Simulation summary

When Hf2PdSb3 (P-4m2, no. 115) is calculated with r²SCAN, the Tc with μ* = 0.10 is 2.5 K and the Tc with μ* = 0.16 is 1.0 K.